{"formula": "NiSi2 (111) on Rb2SnCl6 (110)", "xc": "r2SCAN+rVV10", "minimum interfacial distance [Å]": 2.14, "interfacial dipole energy [eV]": 0.19}
{"formula": "I-42d SiO2(110) on Pmc21 AlInN2(010) [wurtzite (10-10)]", "xc": "r2SCAN+rVV10", "minimum interfacial distance [Å]": 1.70}